{"formula": "Ag2HgSnS4", "sg": "I-42m, tetragonal", "case": "hole transport", "xc": "HSE06+SOC", "Seebeck coefficient at 600 K and a carrier concentration of 1e+18 cm⁻³ [μV/K]": 660, "Seebeck coefficient at 600 K and a carrier concentration of 1e+19 cm⁻³ [μV/K]": 463, "Seebeck coefficient at 600 K and a carrier concentration of 1e+20 cm⁻³ [μV/K]": 273, "Seebeck coefficient at 600 K and a carrier concentration of 1e+21 cm⁻³ [μV/K]": 126}
{"formula": "α-Al2O3", "sg": "R-3c, rhombohedral", "case": "Cu-Ca pair (Cu_i–Ca_Al)", "xc": "HSE06", "pairing energy (Ca_Al^0 + Cu_i^2+ ⇌ (Ca_Al-Cu_i)^2+, energy released on pairing) [eV]": 1.20, "pairing energy (Ca_Al^- + Cu_i^2+ ⇌ (Ca_Al-Cu_i)^+, energy released on pairing) [eV]": 1.01, "pairing energy (Ca_Al^- + Cu_i^+ ⇌ (Ca_Al-Cu_i)^0, energy released on pairing) [eV]": 0.68}
{"formula": "ZnInAlTe4", "sg": "I-4", "xc": "r2SCAN+rVV10", "m*_DOS (electrons) [m_e]": 0.40, "effective density of states in the conduction band at 300 K [cm^-3]": 6.3e+18, "energy offset of the second conduction band from the first [eV]": 0.65, "hole effective mass m_p* [m_e]": 0.54, "hole density-of-states effective mass [m_e]": 1.6, "valence band effective density of states N_v at 300 K [cm^-3]": 5.1e+19}
{"formula": "ordered Sc0.25Al0.75N", "sg": "Cm, monoclinic", "case": "C substitutional on N (C_N), Wyckoff site 2a, x = 0.3, y = 0, z = 0.29", "xc": "r2SCAN with HSE06 band edges", "ZPL energy for electron capture by the 0 charge state [eV]": 3.24}
{"formula": "Nd4GaSbS9", "sg": "Aea2", "xc": "r2SCAN", "remark": "4f levels left out", "E_hull [meV/atom]": 0.0, "crystallographic density D_x [g/cm^3]": 4.92, "spin-orbit-corrected formation energy per atom [eV per atom]": -1.796, "expt.": "density = 5.057 g/cm³ (orthorhombic, X-ray density)"}
{"formula": "FeSi", "sg": "P4/mmm", "xc": "r2SCAN", "formation enthalpy [eV per atom]": -0.23, "expt.": "FeSi (P213): formation enthalpy = -78.5 kJ/mol (298 K)"}
{"formula": "ZrMoO5", "sg": "P-1", "xc": "r2SCAN+rVV10", "crystallographic density D_x [g/cm^3]": 4.69, "energy relative to competing phases [meV/atom]": 60, "E_coh per atom [eV per atom]": 6.52}
{"formula": "ZrNi2P2", "sg": "I4/mmm, tetragonal", "case": "(100) in-plane biaxial strain of +1%", "xc": "PBEsol+DMFT", "largest persistent d-electron local moment in the paramagnet [μB]": 0.022, "maximum instantaneous local moment of a d shell [μB]": 0.954, "m*/m_band": 1.081}
{"formula": "CeEuAgTe2Se", "sg": "Cmcm", "xc": "r2SCAN+rVV10", "E_hull [meV/atom]": 30, "E_coh per atom [eV per atom]": 4.46, "crystallographic density D_x [g/cm^3]": 6.97, "spin-orbit-corrected formation energy per atom [eV per atom]": -1.505}
{"formula": "Cd3Zn3S5Se", "sg": "P3m1", "xc": "PET-OMAD-S (machine-learned potential)", "frequency of the lowest Γ-point optical mode (negative values denote imaginary frequencies) [cm⁻¹]": 28.47, "average lattice thermal conductivity at 300 K [W/(m K)]": 7.472, "lattice thermal conductivity κ_⊥ (normal to c) at 300 K [W/(m K)]": 7.921, "c-axis component of the lattice thermal conductivity tensor at 300 K [W/(m K)]": 6.574, "directionally averaged lattice thermal conductivity at 300 K without isotope scattering [W/(m K)]": 7.769}
{"formula": "C4H4N8O2", "sg": "P2_1/c, monoclinic", "case": "at p = 6 GPa", "xc": "r2SCAN+D3(BJ)", "longest C–neighbour distance in the first coordination sphere [Å]": 1.406, "ΔV/V_0 [%]": -16.48}
{"formula": "ordered TlCu3Se0.5S1.5", "sg": "Cm, monoclinic", "xc": "r2SCAN", "volume [Å^3/atom]": 18.5}
{"formula": "BaAgIn2Pb", "sg": "I4mm", "xc": "r2SCAN", "real part of the dielectric function at 633 nm": -5.3, "Im(ε) at 633 nm": 23}
{"formula": "Fe4Pd15Cu", "sg": "P4/mmm", "xc": "r2SCAN", "formation enthalpy [eV per atom]": -0.14}
{"formula": "ScNbIr2Sb2", "sg": "Pmn2_1, orthorhombic", "xc": "r2SCAN", "remark": "signs depend on the cell's orientation", "piezoelectric strain coefficient d15 [pC/N]": 5.0, "piezoelectric strain coefficient d24 [pC/N]": -5.1, "piezoelectric strain coefficient d31 [pC/N]": 2.5, "piezoelectric strain coefficient d32 [pC/N]": -2.5, "piezoelectric strain coefficient d33 [pC/N]": 0.4}
{"formula": "La3PuO7", "sg": "Cmcm, orthorhombic", "xc": "r2SCAN", "m*_DOS (electrons) [m_e]": 28, "effective density of states in the conduction band at 300 K [cm^-3]": 3.6e+21, "gap to the next-higher conduction band in the same spin channel [eV]": 0.00, "hole effective mass m_p* [m_e]": 6.0, "hole density-of-states effective mass [m_e]": 4.8, "valence band effective density of states N_v at 300 K [cm^-3]": 2.6e+20}
{"formula": "LiNbO3-type ZnTiO3", "case": "Ag substitutional on Zn (Ag_Zn), 25% Ag substitution", "xc": "PBEsol", "total spin magnetic moment of the cell [μB]": 1, "highest spin magnetic moment among all atomic sites [μB]": 0.390}
{"formula": "Sc3NiZn8", "sg": "R3m, rhombohedral", "xc": "r2SCAN", "formation enthalpy [eV per atom]": -0.31}
{"formula": "CoPa2S6", "sg": "P21/c", "xc": "r2SCAN", "E_hull [meV/atom]": 0.0, "E_coh per atom [eV per atom]": 5.41, "crystallographic density D_x [g/cm^3]": 6.72, "spin-orbit-corrected formation energy per atom [eV per atom]": -1.512}
{"formula": "Ba2IrNiO6", "sg": "Fm-3m", "xc": "r2SCAN+rVV10", "computed band-gap energy [eV]": 0.68}
{"formula": "ordered Sc2Hf0.5Zr0.5N2", "sg": "C2/m, monoclinic", "xc": "TM", "formation enthalpy [eV per atom]": -1.59}
{"formula": "La2Cu3AuGe4", "sg": "P-4m2, tetragonal", "xc": "r2SCAN", "worst-axis resistivity scaling figure of merit ρ_0 × λ [×10⁻¹⁶ Ω m²]": 26.8}
{"formula": "LuAm2TaO6", "sg": "P2_1/c, monoclinic", "xc": "r2SCAN", "volume [Å^3/atom]": 13.7}
{"formula": "Cu2O", "sg": "Cmcm, orthorhombic", "xc": "r2SCAN shifted to the HSE06 gap", "computed absorption onset energy minus bandgap [eV]": 0.51, "direct absorption onset at α = 10 μm⁻¹ [eV]": 3.30, "linear absorption coefficient (direct transitions, 589 nm) [per μm]": 0.00, "ideal solar cell efficiency for a 0.5 μm thick absorber with direct absorption only [%]": 10.0}